First-principles data

tetragonal Fe2CoNi in #119 by MEAM (force field) => unit cell volume 91.84 Å³, number of atoms in the cell 8
rhombohedral cadmium selenide in #160 by HSE06 => cell volume (hexagonal axes) 522.1 Å³, number of atoms in the cell 18
cubic BaSrFe2O6 in #225 by HSE12s => unit-cell volume 470.6 Å³, number of formula units Z 4
rhombohedral BaZr4Te8 in #166 by r2SCAN+rVV10 => cell volume V (hexagonal axes) 1399 Å³, number of formula units Z 3
monoclinic Sr2PdSn3 in #8 by rev-vdW-DF2 => unit cell volume 344.1 Å³, number of formula units Z 2, volume per atom 28.67 Å³
orthorhombic Fe2PdAu in #51 by r²SCAN => unit cell volume 114.6 Å³, number of formula units Z 2, volume per atom 14.32 Å³
L10 CoPt in P4/mmm by MACE-MPA-0 (machine-learned potential) => cell volume (Z = 1) 27.05 Å³, volume per atom 13.53 Å³
tetragonal silver indium diselenide by optB86b-vdW => volume of the unit cell (16 atoms) 450.4 Å³
Ru6Al5Si in Cmmm by r²SCAN => unit cell volume (24 atoms) 313.8 Å³
α-chromium metal by PBEsol => unit cell volume 22.23 Å³, number of atoms in the cell 2, volume per atom 11.12 Å³
monoclinic Pd2GaAs in #14 by r²SCAN => unit cell volume (16 atoms) 260.5 Å³
wurtzite CuCl in P63mc by PET-OMAD-S (machine-learned potential) => unit cell volume (Z = 2) 73.85 Å³
tetragonal Co2Pd4P in #123 by r²SCAN => volume of the conventional unit cell (7 atoms) 99.05 Å³, volume per atom 14.15 Å³
hexagonal RbNbI3 in #194 by r2SCAN+rVV10 => cell volume V 373.3 Å³, number of atoms in the cell 10
monoclinic Ga2LuScO6 in #8 by PBEsol => conventional cell volume 234.7 Å³, number of atoms in the cell 20
tetragonal Zr9TiIn2 in #123 by r²SCAN => unit cell volume 266.9 Å³, number of formula units Z 1